Computed values

Crystal, Symmetry, Functional, Least direct gap by evGW0 [eV]
ZnYO2F, R3m, evGW0 from r2SCAN, 6.50